Calculated properties

Task: estimate the PBEsol + SOC result for Heusler Ni₂HfGa.
Answer: electron phonon coupling lambda 0.87, three lowest branches share of lambda 72 %, superconducting temperature 4.2 K, superconducting temperature anisotropic 4.4 K, superconducting temperature by McMillan's formula 4.5 K and superconducting temperature by Allen and Dynes formula 4.7 K

Task: estimate the r2SCAN meta-GGA result for cubic titanium niobium nitride Ti₃NbN₄ (No. 221).
Answer: electron phonon coupling lambda 1.21, three lowest branches share of lambda 37 %, superconducting temperature 23 K, superconducting temperature anisotropic 24 K, superconducting temperature by McMillan's formula 23 K and superconducting temperature by Allen and Dynes formula 25 K

Task: estimate the r2SCAN meta-GGA result for Ta3Sn (Pm-3n).
Answer: electron phonon coupling lambda 2.05, three lowest branches share of lambda 33 %, superconducting temperature 20 K, superconducting temperature anisotropic 20 K, superconducting temperature by McMillan's formula 17 K and superconducting temperature by Allen and Dynes formula 20 K
Experimentally, it has a superconducting temperature of 8.35 K (A15).

Task: estimate the DFT (PBEsol) result for A-site-ordered perovskite BaLaCo₂O₆.
Answer: electron phonon coupling lambda (carriers by spin, minority) 0.80 and transport electron phonon coupling (carriers by spin, minority) 0.90

Task: estimate the r2SCAN meta-GGA result for Ta3C2 (R-3m).
Answer: electron phonon coupling lambda 0.38, three lowest branches share of lambda 28 %, superconducting temperature 0.28 K, superconducting temperature anisotropic 0.27 K, superconducting temperature by McMillan's formula 0.35 K and superconducting temperature by Allen and Dynes formula 0.35 K

Task: estimate the r2SCAN meta-GGA result for LiCu2P2 (I4/mmm).
Answer: electron phonon coupling lambda 0.22, three lowest branches share of lambda 33 %, superconducting temperature 0.00 K, superconducting temperature anisotropic 0.00 K, Sommerfeld coefficient with phonon enhancement 2.7 mJ/(K² mol of formula units) and states of both spins at Fermi level 0.18 per eV per atom

Q: What does r2SCAN meta-GGA give for hexagonal BaAg₅ intermetallic (No. 191)?
A: The electron phonon coupling lambda is 0.53, the three lowest branches share of lambda is 35 %, the superconducting temperature is 0.75 K, the superconducting temperature anisotropic is 0.92 K, the superconducting temperature by McMillan's formula is 0.88 K and the superconducting temperature by Allen and Dynes formula is 0.90 K.

Q: What does r2SCAN meta-GGA give for rhombohedral magnesium nickel silicide Mg₂Ni₃Si (No. 166)?
A: The electron phonon coupling lambda is 0.16, the three lowest branches share of lambda is 26 %, the superconducting temperature is 0.00 K, the superconducting temperature anisotropic is 0.00 K, the Sommerfeld coefficient with phonon enhancement is 6.2 mJ/(K² mol of formula units) and the states of both spins at Fermi level is 0.38 per eV per atom.